First-principles data

* tetragonal CaZrV₂O₈ in I-4m2, tetragonal: r2SCAN Cv (T = 50 K) 26 J/(mol K), Cv (T = 100 K) 91 J/(mol K), Cv (T = 200 K) 176 J/(mol K), Cv (T = 298 K) 220 J/(mol K), Cv (T = 600 K) 271 J/(mol K), Cv (T = 1000 K) 288 J/(mol K)
* Co2Si-type dinickel germanide (Ni2Ge): r2SCAN Cv (T = 50 K) 17.4 J/(mol K), Cv (T = 100 K) 44.1 J/(mol K), Cv (T = 200 K) 64.2 J/(mol K), Cv (T = 298 K) 69.6 J/(mol K), Cv (T = 600 K) 73.5 J/(mol K), Cv (T = 1000 K) 74.4 J/(mol K)